Calculated properties

Compound  Symmetry  Method  Result
orthorhombic Sc2Te2Se  Immm  r2SCAN meta-GGA  conventional cell volume 282.1 Å³; number of formula units Z 2
orthorhombic LaRuGeSi2  Fmm2  PET-OMat-S (machine-learned potential)  cell volume 379.7 Å³; number of atoms in the cell 20
Na3CrH6  R-3  DFT (PBEsol)  volume of the unit cell (hexagonal axes) 332.9 Å³; number of formula units Z 3
tetragonal Zn2AuAl  P4/mmm  MS1  unit cell volume (4 atoms) 61.39 Å³
monoclinic ZrTiNb4N6  C2  PET-OMat-S (machine-learned potential)  cell volume 264.0 Å³; number of formula units Z 2; volume per atom 11.00 Å³
hexagonal ScTiZr6  P-6m2  PET-OMat-S (machine-learned potential)  unit cell volume (Z = 1) 180.9 Å³; volume per atom 22.61 Å³
AgAlO2  P63/mmc  DFT (PBEsol)  volume of the unit cell 87.61 Å³; number of atoms in the cell 8; volume per atom 10.95 Å³
monoclinic Nb4FeSe8  C2/m  PBE+D3(BJ)  volume of the conventional unit cell 492.6 Å³; number of atoms in the cell 26
orthorhombic FePtGe2  Pmn2_1  r2SCAN meta-GGA  unit cell volume (Z = 2) 123.4 Å³; volume per atom 15.42 Å³
hexagonal La3WN5  P6_3mc  r2SCAN meta-GGA  unit-cell volume 297.2 Å³; number of atoms in the cell 18
tetragonal Y2Pb5Sn  P4/mmm  r2SCAN meta-GGA  unit cell volume 227.0 Å³; number of atoms in the cell 8; volume per atom 28.38 Å³
HfV2Mn  Immm  HSEsol  volume of the unit cell (Z = 2) 112.0 Å³; volume per atom 14.00 Å³